crystal, space group, case, theory, remark, result
dicalcium aluminate, Fmmm, "interstitial Al (Al_i), in the growth that favours it most", r2SCAN with HSE06 band edges, further charges may be stable, formation energy with the Fermi level at midgap -0.38 eV
AgCu2VTe4, P-42m, -, r2SCAN+rVV10, -, density 6.13 g/cm³; decomposition energy ΔE_d (compound minus competing phases) 29 meV/atom; cohesive energy E_c 3.54 eV per atom
alpha-SrGe(PO4)2, -, -, r2SCAN, -, one-dimensional r.m.s. amplitude of vibration of strontium atoms at 0 K 0.043 angstrom; one-dimensional r.m.s. amplitude of vibration of germanium atoms at 0 K 0.034 angstrom; one-dimensional r.m.s. amplitude of vibration of phosphorus atoms at 0 K 0.038 angstrom; one-dimensional r.m.s. amplitude of vibration of oxygen atoms at 0 K 0.056 angstrom
Na3AlP2, Ibam, electrons, r2SCAN with spin–orbit coupling, -, 600 K Seebeck coefficient when doped to 1e+18 carriers per cubic centimeter -579 μV/K; 600 K Seebeck coefficient when doped to 1e+19 carriers per cubic centimeter -382 μV/K; 600 K Seebeck coefficient when doped to 1e+20 carriers per cubic centimeter -200 μV/K; 600 K Seebeck coefficient when doped to 1e+21 carriers per cubic centimeter -71 μV/K